According to r2SCAN meta-GGA, Na3Sc2(BO3)3 (R-3c) has a mass density of 2.62 g/cc. At the r2SCAN meta-GGA level, Ba4PdSi3 (Pmm2) shows an elastic constant C11 of 44.9 GPa, an elastic constant C12 of 20.1 GPa, an elastic constant C13 of 16.2 GPa, an elastic constant C22 of 64.6 GPa, an elastic constant C23 of 25.1 GPa and an elastic constant C33 of 46.6 GPa. According to r2SCAN meta-GGA, Sc6C2O (Pnnm) has a number of interstitial electrons per formula unit of 0.51. According to r2SCAN with HSE06 band edges, an O substitutional on P (O_P) in marcasite-type iron diphosphide (Pnnm) (in the growth limit that most favours this defect) has a defect formation energy at the valence band maximum (q = +1) of 1.83 eV.